First-principles data

Compound  Space group  Theory  ΔEf [eV per atom]
beryllium diphosphide  C2/c  r²SCAN  -0.40